{"formula": "CaBiO3", "sg": "R-3", "xc": "r2SCAN", "elastic stiffness constant C11 [GPa]": 195, "elastic stiffness constant C12 [GPa]": 105, "elastic stiffness constant C13 [GPa]": 63.0, "elastic stiffness constant C33 [GPa]": 113, "elastic stiffness constant C44 [GPa]": 44.9, "elastic stiffness constant C14 [GPa]": 0.4}
{"formula": "GdTiO3Cl", "sg": "C2/m", "xc": "r2SCAN", "elastic stiffness constant C44 [GPa]": 34.8, "elastic stiffness constant C55 [GPa]": 47.2, "elastic stiffness constant C66 [GPa]": 37.3, "elastic stiffness constant C15 [GPa]": -22.8, "elastic stiffness constant C25 [GPa]": 2.1, "elastic stiffness constant C35 [GPa]": -5.0}
{"formula": "orthorhombic Ca2SnGeN4", "sg": "Pmn21, no. 31", "xc": "r2SCAN", "remark": "elastically unstable", "elastic stiffness constant C11 [GPa]": 212, "elastic stiffness constant C12 [GPa]": 69.1, "elastic stiffness constant C13 [GPa]": 56.5, "elastic stiffness constant C22 [GPa]": 215, "elastic stiffness constant C23 [GPa]": 108, "elastic stiffness constant C33 [GPa]": 150}
{"formula": "C2H3CuN4S", "sg": "P21/c", "xc": "r²SCAN+rVV10", "elastic stiffness constant C44 [GPa]": 16.5, "elastic stiffness constant C55 [GPa]": 26.5, "elastic stiffness constant C66 [GPa]": 17.2, "elastic stiffness constant C15 [GPa]": -22.2, "elastic stiffness constant C25 [GPa]": 3.1, "elastic stiffness constant C35 [GPa]": -11.8}
{"formula": "ZnSnAs2", "sg": "P-4m2", "xc": "r²SCAN+rVV10", "elastic stiffness constant C11 [GPa]": 121, "elastic stiffness constant C12 [GPa]": 26.4, "elastic stiffness constant C13 [GPa]": 49.9, "elastic stiffness constant C33 [GPa]": 95.2, "elastic stiffness constant C44 [GPa]": 47.3, "elastic stiffness constant C66 [GPa]": 24.2}
{"formula": "monoclinic C10H10N2O4", "sg": "P21/c, no. 14", "xc": "r²SCAN+rVV10", "elastic stiffness constant C11 [GPa]": 36.2, "elastic stiffness constant C12 [GPa]": 4.4, "elastic stiffness constant C13 [GPa]": 6.0, "elastic stiffness constant C22 [GPa]": 14.9, "elastic stiffness constant C23 [GPa]": 11.3, "elastic stiffness constant C33 [GPa]": 17.1}
{"formula": "tetragonal Ba7InSb2O2", "sg": "I4/mmm, no. 139", "xc": "r²SCAN+rVV10", "elastic stiffness constant C11 [GPa]": 72.1, "elastic stiffness constant C12 [GPa]": 25.0, "elastic stiffness constant C13 [GPa]": 22.1, "elastic stiffness constant C33 [GPa]": 58.2, "elastic stiffness constant C44 [GPa]": 19.6, "elastic stiffness constant C66 [GPa]": 22.5}
{"formula": "orthorhombic Sr2YGaS5", "sg": "Cmc21, no. 36", "xc": "r2SCAN", "elastic stiffness constant C44 [GPa]": 23.5, "elastic stiffness constant C55 [GPa]": 39.0, "elastic stiffness constant C66 [GPa]": 32.3}
{"formula": "La3Mg2Pd2Si4", "sg": "Immm", "xc": "r2SCAN", "elastic stiffness constant C11 [GPa]": 127, "elastic stiffness constant C12 [GPa]": 57.0, "elastic stiffness constant C13 [GPa]": 46.2, "elastic stiffness constant C22 [GPa]": 152, "elastic stiffness constant C23 [GPa]": 62.7, "elastic stiffness constant C33 [GPa]": 156}
{"formula": "monoclinic Y2Ag2Zn3", "sg": "C2/m, no. 12", "xc": "r2SCAN", "elastic stiffness constant C44 [GPa]": 44.3, "elastic stiffness constant C55 [GPa]": 24.7, "elastic stiffness constant C66 [GPa]": 29.3, "elastic stiffness constant C15 [GPa]": 4.6, "elastic stiffness constant C25 [GPa]": -3.9, "elastic stiffness constant C35 [GPa]": -4.8}
{"formula": "monoclinic AlCrTe4", "sg": "P2/m, no. 10", "xc": "r²SCAN+rVV10", "elastic stiffness constant C11 [GPa]": 45.7, "elastic stiffness constant C12 [GPa]": 24.4, "elastic stiffness constant C13 [GPa]": 31.8, "elastic stiffness constant C22 [GPa]": 62.7, "elastic stiffness constant C23 [GPa]": 36.9, "elastic stiffness constant C33 [GPa]": 49.9}
{"formula": "triclinic MgV2O4", "sg": "P1, no. 1", "xc": "r²SCAN+U", "elastic stiffness constant C24 [GPa]": -18.4, "elastic stiffness constant C25 [GPa]": 2.2, "elastic stiffness constant C26 [GPa]": 4.8, "elastic stiffness constant C34 [GPa]": 0.3, "elastic stiffness constant C35 [GPa]": -2.0, "elastic stiffness constant C36 [GPa]": -2.3}
{"formula": "orthorhombic Sr12Zn5In", "sg": "Immm, no. 71", "xc": "r2SCAN", "elastic stiffness constant C44 [GPa]": 11.3, "elastic stiffness constant C55 [GPa]": 12.0, "elastic stiffness constant C66 [GPa]": 12.9}
{"formula": "La2Ir4InSb3", "sg": "P-4m2", "xc": "r2SCAN", "elastic stiffness constant C11 [GPa]": 184, "elastic stiffness constant C12 [GPa]": 96.8, "elastic stiffness constant C13 [GPa]": 132, "elastic stiffness constant C33 [GPa]": 196, "elastic stiffness constant C44 [GPa]": 47.2, "elastic stiffness constant C66 [GPa]": 41.0}
{"formula": "triclinic C9H9Cl2NO", "sg": "P-1, no. 2", "xc": "r²SCAN+rVV10", "elastic stiffness constant C44 [GPa]": 5.3, "elastic stiffness constant C55 [GPa]": 9.5, "elastic stiffness constant C66 [GPa]": 5.9, "elastic stiffness constant C14 [GPa]": 2.6, "elastic stiffness constant C15 [GPa]": 2.7, "elastic stiffness constant C16 [GPa]": 1.9}
{"formula": "monoclinic In7Ga3Sn2", "sg": "P2/m, no. 10", "xc": "r2SCAN", "remark": "elastically unstable", "elastic stiffness constant C46 [GPa]": -3.2}